Calculated properties

compound  symmetry  method  volume of the unit cell [Å³]  number of atoms in the cell  volume per atom [Å³]
TiV2C  Cmcm  PET-OMat-S (machine-learned potential)  185.9  16  11.62